Computed values

## B2 OsTi (space group Pm3̄m)
DFT (PBE) results
unit-cell volume (2 atoms): 29.58 Å³

## tetragonal tin platinum oxide (SnPtO₄) (space group I4₁md)
r²SCAN-L results
conventional cell volume (Z = 4): 280.9 Å³
volume per atom: 11.70 Å³

## cubic Zr₆AgAu intermetallic (space group Pm3̄)
DFT (r2SCAN) results
volume of the conventional unit cell (Z = 1): 168.9 Å³
volume per atom: 21.11 Å³

## orthorhombic strontium zirconium tin oxide (Sr₂ZrSnO₆) (space group Amm2)
DFT (PBEsol) results
unit-cell volume (Z = 2): 275.0 Å³
volume per atom: 13.75 Å³

## Co2PtNi9 (space group P-3m1)
DFT (r2SCAN) results
unit cell volume: 133.0 Å³
number of atoms in the cell: 12

## orthorhombic cesium palladium sulfide (Cs₂PdS₂) (space group Cmc2₁)
DFT (r2SCAN) results
volume of the unit cell: 607.1 Å³
number of atoms in the cell: 20
volume per atom: 30.35 Å³

## orthorhombic WTa₂CN₂ (space group Amm2)
PET-OMAD-S (machine-learned potential) results
unit cell volume: 135.0 Å³
number of formula units Z: 2

## orthorhombic thorium rhodium boride (ThRh₂B₂) (space group Fddd)
DFT (r2SCAN) results
unit cell volume (40 atoms): 592.8 Å³

## orthorhombic zirconium oxide (Zr₂O) (space group Imma)
DFT (r2SCAN) results
volume of the conventional unit cell: 192.6 Å³
number of formula units Z: 4
volume per atom: 16.05 Å³

## tetragonal silver bismuth selenide (AgBiSe₂) (space group P4/mmm)
DFT (PBE) results
unit cell volume (Z = 1): 101.7 Å³

## hexagonal hafnium ditelluride (HfTe₂) (space group P6₃/mmc)
r²SCAN+rVV10 results
volume of the unit cell (Z = 2): 187.1 Å³
volume per atom: 31.18 Å³

## orthorhombic SnGeO₄ (space group Cmmm)
SevenNet-0 (machine-learned potential) results
volume of the conventional unit cell: 133.8 Å³
number of formula units Z: 2